Calculated properties

triclinic NpNiLi2O6 in No. 1
functional: r2SCAN+U
effective mass of electrons: 3.90 m0

Sr4Hf3O10 in I4/mmm, +1% biaxial strain in the (110) plane, other dimensions held
functional: r2SCAN
effective mass of electrons: 0.52 m0

orthorhombic Sn2Te3 in No. 62
functional: r2SCAN+rVV10
effective mass of electrons: 0.61 m0

monoclinic As2P in No. 8
functional: r2SCAN+rVV10
effective mass of electrons: 0.34 m0

orthorhombic AuYBaTe3 in No. 62
functional: r2SCAN+rVV10
effective mass of electrons: 0.70 m0

KRbZrClI3Br2 in P1
functional: r2SCAN
remark: doubtful
effective mass of electrons: 1.65 m0

monoclinic SnHfCa2N4 in No. 10
functional: r2SCAN
effective mass of electrons: 0.42 m0

FrCeTe2 in R-3m
functional: r2SCAN+rVV10
effective mass of electrons: 19.00 m0

triclinic C22H24N4NiO8 in No. 2
functional: r2SCAN+rVV10
effective mass of electrons: 12.00 m0

Rb2LaInO4 in P2/m
functional: mBJ
effective mass of electrons: 0.46 m0

triclinic PbBiF7 in No. 2
functional: GLLB-SC
effective mass of electrons: 1.02 m0

triclinic Na2Ni(CN)4·3H2O in No. 2
functional: r2SCAN+rVV10
effective mass of electrons: 1.50 m0

CsLiHgTe2 in I-4m2
functional: r2SCAN
effective mass of electrons: 0.16 m0

orthorhombic BaAs2Te4 in No. 43
functional: r2SCAN+rVV10
effective mass of electrons: 0.46 m0

trigonal AsTeCl in No. 156
functional: r2SCAN+rVV10
effective mass of electrons: 0.22 m0

triclinic AlInCu2Se3S in No. 1
functional: r2SCAN
effective mass of electrons: 0.14 m0